First-principles data

PbSe4 (P2_12_12_1, orthorhombic), level: amset-hse06, length: 12, thickness: 3, oxide: 0.7, gates: 2, supply: 0.6, off: -8 | DEVSIM on a coarser mesh, from AMSET on HSE06's bands | ring-oscillator nFET on-current Ion 838 μA/μm | Ion of the ring oscillator's p-type transistor 671 μA/μm